compound & symmetry & system & functional & remark & result \\
\hline
ZrMnSe$_4$ & C2/m & - & r2SCAN+rVV10 & - & logarithmic derivative of the magnetic moment with respect to volume 0.20; K 27.2 GPa \\
Ni(H$_2$PO$_4$)$_2$·2H$_2$O & P2$_1$/c & - & r2SCAN+U+rVV10 & - & occupation n_3d per Ni atom 8.2; occupied Ni 3d band centre relative to the VBM -1.92 eV; occupation n_1s per H atom 0.4; occupied H 1s band centre relative to the VBM -7.35 eV; occupation n_3p per P atom 1.1; occupied P 3p band centre relative to the VBM -5.58 eV \\
LiAs$_3$O$_8$ & C2/m & - & mBEEF & doubtful: it relaxed to a cell whose proportions differ from the given one's by over 8% & calculated electronic band gap 2.31 eV \\
AlRe$_3$Sc$_2$ & P6$_3$/mmc & - & r2SCAN & - & theoretical density 10.97 g/cm^3; energy relative to competing phases -5 meV per atom; cohesive energy (E$_{coh}$) 6.15 eV per atom; DOS at the Fermi level 0.62 per eV per atom \\
AlInS$_3$ & C2/m & - & r2SCAN+rVV10 & - & ΔH$_f$ -0.98 eV per atom \\
Fm-3m CaF2(110) on Fm-3m Mg2Sn(110) & - & - & r2SCAN+rVV10 with HSE06 band edges & - & band offset VBM(CaF$_2$) − VBM(Mg$_2$Sn) -7.85 eV; band offset CBM(CaF$_2$) − CBM(Mg$_2$Sn) 1.60 eV \\
oxide argyrodite Li$_6$O$_5$PBr & - & mobile electrons & HSE06 + spin-orbit coupling & - & S at carrier concentration 1e+18 cm⁻³ and T = 900 K -558 uV/K; S at carrier concentration 1e+19 cm⁻³ and T = 900 K -361 uV/K; S at carrier concentration 1e+20 cm⁻³ and T = 900 K -176 uV/K \\
TaMnS$_4$ & C2/m & - & r2SCAN+rVV10 & - & unscreened free-carrier plasma energy ħω_p 2.43 eV; minimum unscreened plasma energy over polarizations 1.18 eV; ħω of the lowest plasmon 1.12 eV; energy width of the transparent range above the plasmon 0.00 eV; solar absorptance α$_s$ (opaque) 63 %; T$_{vis}$ of a 10 nm film 38 % \\